rhombohedral Ni7Co2Y3 (space group R-3m) by r2SCAN → Y-4d N(EF) per eV per Y atom 0.40, Co-3d N(EF) per eV per Co atom 1.37, Ni-3d N(EF) per eV per Ni atom 0.51
orthorhombic Cu10ScLa (space group Pmmm) by r2SCAN → La-5d N(EF) per eV per La atom 1.13, La-4f N(EF) per eV per La atom 0.097, Sc-3d N(EF) per eV per Sc atom 1.20, Cu-3d N(EF) per eV per Cu atom 0.14